Calculated properties

[r²SCAN] GaAl(BO3)2 (R-3), (10-14) surface, ending in 2 O over GaAlB2O2, from the bulk band edges: surface electron affinity χ = 2.56 eV
[r²SCAN] (100) half-Heusler ScPdSb surface, terminated by Pd over ScSb, from the bulk band edges: surface electron affinity χ = 3.39 eV
[LDA] (001) BaSiTe3 surface (P-1, no. 2), 7.9 Å thick: surface electron affinity χ = 4.04 eV
[HSE] (110) MgRu2O6 surface (P42/mnm, no. 136), terminated by 2 O over O, from the bulk band edges: surface electron affinity χ = 6.51 eV
[r²SCAN] (11-20) KNaPH surface (P3m1, no. 156), 12.4 Å thick: surface electron affinity χ = 1.44 eV
[HSE] walstromite (BaCa2Si3O9), (100) surface, terminated by O over O and O, from the bulk band edges: surface electron affinity χ = 0.47 eV
[HSE] (101) CaMg3SiN4 surface (I41/a, no. 88), terminated by Mg over Mg (out of MgN), MgN, N (out of MgN) and CaMg, from the bulk band edges: surface electron affinity χ = 0.05 eV
[r²SCAN] (10-10) 2H delafossite AuAlO2 surface, terminated by AuO2 over 2 Al, from the bulk band edges: surface electron affinity χ = 4.19 eV
[r²SCAN] rubidium hexafluorozirconate (Rb2ZrF6) (P-3m1, no. 164), (01-11) surface, terminated by 2 F over F, from the bulk band edges: surface electron affinity χ = 1.71 eV
[r²SCAN] HfTiS2Se2 (C2/m, no. 12), 2D form, 2-layer stack: surface electron affinity χ = 5.54 eV
[HSE06+D3] ScBiTe3 (R3m, no. 160), 2D form, number of layers: 1 (remark: doubtful): surface electron affinity χ = 4.51 eV
[r²SCAN] (001) GeSi3 surface (P-4m2, no. 115), terminated by Ge over Si, from the bulk band edges: surface electron affinity χ = 4.37 eV
[HSE] Ca2InNbO6 (P21/c), (10-1) surface, ending in O over O, O and Ca, from the bulk band edges: surface electron affinity χ = 2.34 eV
[LAK] chromium(III) oxychloride (CrOCl), 2D form: electron affinity χ = 4.87 eV
[HSE] petedunnite (CaZnSi2O6), (11-1) surface, terminated by Si over 2 O, from the bulk band edges: surface electron affinity χ = 1.68 eV
[r²SCAN+U] (001) Sr6Co5O15 surface (C2, no. 5), terminated by O over SrCo, from the bulk band edges: surface electron affinity χ = 3.08 eV